First-principles data

PrMg₃Zn₄ intermetallic [Im3̄m]
functional: DFT (r2SCAN)
remark: 4f moments left out
magnetic moment: 0.00 μB per atom

EuMgIn₃ intermetallic [I4̄m2]
functional: DFT (PBE)
magnetic moment: 1.41 μB per atom

tetragonal lithium metaborate
functional: r²SCAN0
magnetic moment: 0.00 μB per atom

cubic perovskite barium zirconate
functional: hybrid DFT (HSE06)
magnetic moment: 0.00 μB per atom

BaPd₃Ga₂ intermetallic [Imma]
functional: DFT (r2SCAN)
magnetic moment: 0.00 μB per atom

HfSeS [R-3m]
functional: r²SCAN+rVV10
magnetic moment: 0.00 μB per atom

Li₄CuB₄ (lithium copper boride) [P3̄m1]
functional: DFT (PBE)
magnetic moment: 0.00 μB per atom

CaAl2Te4 [I422]
functional: r²SCAN+rVV10
magnetic moment: 0.00 μB per atom

Zr₃AlC₂ MAX phase
functional: DFT (r2SCAN)
magnetic moment: 0.00 μB per atom

Li5Sn [Cmcm]
functional: DFT (r2SCAN)
magnetic moment: 0.00 μB per atom

Li₄RhH₄ (lithium rhodium hydride) [I4/m]
functional: DFT (PBEsol)
magnetic moment: 0.00 μB per atom

Pb₂Pt₃Se₆ (lead platinum selenide) [P3m1]
functional: hybrid DFT (HSE06)
magnetic moment: 0.00 μB per atom

Rh2UO6 [P-31m]
functional: DFT (r2SCAN)
magnetic moment: 0.00 μB per atom

Y₂Ti₃WO₁₂ (yttrium titanium tungsten oxide) [P2₁/c]
functional: DFT (r2SCAN)
magnetic moment: 0.00 μB per atom

TiMnAs2 [P-3m1]
functional: DFT (r2SCAN)
magnetic moment: 1.05 μB per atom

Sn6SiF16 [C2/c]
functional: r²SCAN+rVV10
magnetic moment: 0.00 μB per atom

Pd₂PbSb (palladium lead antimonide) [P6̄m2]
functional: DFT-LDA
magnetic moment: 0.00 μB per atom

Hg₆I₅Cl [P3m1]
functional: r²SCAN+rVV10
magnetic moment: 0.00 μB per atom

Hg₃In₂Te₄ (mercury indium telluride) [C2/c]
functional: r²SCAN+rVV10
magnetic moment: 0.00 μB per atom

ScPt₂In intermetallic [P6₃/mmc]
functional: DFT (r2SCAN)
magnetic moment: 0.00 μB per atom

Tl5P3O10 [C2]
functional: r²SCAN+rVV10
magnetic moment: 0.00 μB per atom

Sc₂RhIr intermetallic [Fm3̄m]
functional: DFT (PBEsol)
magnetic moment: 0.00 μB per atom

K₂TiTeS₂ [Cmcm]
functional: HSEsol
magnetic moment: 0.00 μB per atom

Pt₄Ag₄Hg intermetallic [I4/mmm]
functional: DFT (r2SCAN)
magnetic moment: 0.00 μB per atom